DFT results

Q: What does r2SCAN give for Cu₆MgOF₁₁ [P1]?
A: The calculated E_CBM − E_VBM in the gapped spin channel is 1.29 eV.